Simulation summary

La3NiAlS7 [P63], at 300 K by r2SCAN → lattice thermal conductivity (a) 1.6 W/(m K), lattice thermal conductivity (b) 1.6 W/(m K), lattice thermal conductivity (c) 2.4 W/(m K)